DFT results

r²SCAN with HSE06 band edges run on B4C in Cm, As on C's site, site 2a at 0.2 0 0.99, in the growth that favours it most finished: energy of defect formation with the Fermi level at the gap centre = 3.58 eV
DFT-r2SCAN run on orthorhombic BaO4Y2 in Cmcm finished: m_e* = 0.62 m0
r²SCAN+rVV10 run on hexagonal Zr5Si3(0001) on hexagonal Mg(0001) finished: work of separation (WoS) = 2.05 J/m^2, shortest interfacial contact distance = 2.75 Å, work function of Zr5Si3 minus that of Mg = -1.01 eV
r²SCAN+rVV10 shifted to the HSE06 gap run on tetragonal SnTe3Tl4 in I4/mcm finished: computed offset of the absorption onset above the band gap = 0.48 eV, direct optical absorption onset E_onset at 10 μm⁻¹ = 1.00 eV, α at 589 nm (direct transitions only) = 64 per μm, maximum theoretical PV efficiency for a 0.5-micrometer-thick absorber (direct absorption only) = 1.6 %
DFT-HSE06 run on rhombohedral CaCoLa2O6 in R-3 finished: computed direct gap E_g^dir = 3.15 eV
DFT-r2SCAN run on monoclinic Br4Cl2KMgSb in C2 (remark: doubtful) finished: m_h* (harmonic average over directions) = 2.909 m0
DFT-r2SCAN run on rhombohedral HfNbO12P3 in R3c (remark: signs depend on the cell's orientation) finished: electronic EO coefficient r33^el = 1.21 pm/V, electronic EO coefficient r22^el = -0.64 pm/V, electronic EO coefficient r13^el = -0.42 pm/V, electronic EO coefficient r51^el = -0.43 pm/V
DFT-r2SCAN run on tetragonal CuFeGa2Ir2Ti2 in P-4m2 (remark: metallic, and in good metals electrons carry most of the heat) finished: K/μ = 3.05, P-wave velocity V_P = 4.95 km/s, transverse acoustic velocity = 2.36 km/s, average acoustic velocity = 2.66 km/s, characteristic Debye temperature Θ = 330 K, κ_min = 0.94 W/m-K
r²SCAN shifted to the HSE06 gap run on monoclinic ordered Mg0.5Hg0.5S in Cm finished: computed offset of the absorption onset above the band gap = 0.10 eV, direct optical absorption onset E_onset at 10 μm⁻¹ = 3.42 eV, α at 589 nm (direct transitions only) = 0.00 per μm, maximum theoretical PV efficiency for a 0.5-micrometer-thick absorber (direct absorption only) = 9.8 %
r²SCAN+rVV10 run on tetragonal Br5ClTcTl2 in I4mm finished: E_above_hull = 2 meV atom⁻¹, cohesive energy E_c = 3.11 eV/atom, crystal density = 5.98 g/cm³, heat of formation with spin-orbit effects included = -0.839 eV/atom
DFT-r2SCAN run on monoclinic CmPN2 in C2/c finished: E_f = -1.1 eV/atom
DFT-r2SCAN run on monoclinic H5NaO8P2 in P21/c finished: K/μ = 2.63, P-wave velocity V_P = 4.63 km/s, transverse acoustic velocity = 2.33 km/s, average acoustic velocity = 2.61 km/s, characteristic Debye temperature Θ = 352 K, κ_min = 1.1 W/m-K
DFT-r2SCAN run on monoclinic PRuS in P21 finished: E_f = -0.7 eV/atom
DFT-r2SCAN run on rhombohedral F12K2ScZn3 in R-3m finished: intraband plasma frequency = 1.30 eV, square root of the mean-square Fermi velocity = 2.19 ×10⁵ m/s, ρ·λ = 64.6 ×10⁻¹⁶ Ω m², plasma frequency along the direction where it is lowest = 0.10 eV, plasma frequency along the direction where it is highest = 1.59 eV, resistivity scaling figure of merit ρλ for the best axis = 43.2 ×10⁻¹⁶ Ω m²
BEEF-vdW run on tetragonal In4Mn3RuSn4 in P4 (remark: doubtful: it includes the strain energy of another functional's geometry) finished: mixing energy relative to RuInSn and MnInSn in the P4/mbm structure = -26.17 meV atom⁻¹
r²SCAN+rVV10 run on La2ZnSb4 in P-4m2 finished: E_f = -0.9 eV/atom
DFT-PBEsol run on Sr3Ga2S6 in I4/mmm (remark: without LO-TO splitting) finished: top zone-centre optical mode = 402 cm-1
r²SCAN+rVV10 run on orthorhombic Cs2MnPo2 in Ibam finished: magnitude of e²qQ/h at the Mn site = 7.48 MHz, frequency of the uppermost Mn NQR line = 2.01 MHz, V_zz at the Po nucleus = -22.2 ×10²¹ V/m², Po-site field-gradient asymmetry parameter = 0.22
DFT-HSE06 run on MgCdSe2 in R3m, interstitial H finished: trap level E_t − E_v (+/-) = 1.64 eV, trap depth E_c − E_t (+/-) = 0.67 eV
r²SCANh+SOC run on monoclinic InSc2Se4Tl in P2/m finished: mixing energy relative to ScInSe2 and ScTlSe2 in the R-3m structure = 0.514 meV atom⁻¹
r²SCAN+rVV10 run on hexagonal ordered MoTe0.5Se1.5 in P-6m2, at 300 K finished: median group velocity of heat-carrying phonons along the direction of highest thermal conductivity = 2.2 km/s, median relaxation time of heat-carrying phonons along the highest-κ direction = 30 ps
r²SCAN with HSE06 band edges run on monoclinic Ga2P4Sr3 in C2/c, point defect Ga_P, site 8f at 0.12 0.32 0.02, in the growth that favours it most finished: energy of formation for net charge +2 with the electron chemical potential at the VBM = 1.35 eV, energy of formation for net charge +1 with the electron chemical potential at the VBM = 1.47 eV, energy of formation for net charge 0 with the electron chemical potential at the VBM = 1.83 eV, energy of formation for net charge -1 with the electron chemical potential at the VBM = 2.53 eV, energy of formation for net charge -2 with the electron chemical potential at the VBM = 3.97 eV
r²SCAN+rVV10 run on Sr3Al2O6 in Pa-3 finished: magnetic moment per atom = 0.0 μB/atom
r²SCAN+rVV10 run on amorphous Ta64Ti26Zr10 oxide (remark: a learned potential made the glass) finished: mass per unit volume = 6.783 g/cm³, Young's modulus of elasticity = 113.194 GPa, mean cation coordination number = 5.793, average nearest-neighbor bond length = 1.975 Å, formation energy relative to the pure elements = -3.151 eV/atom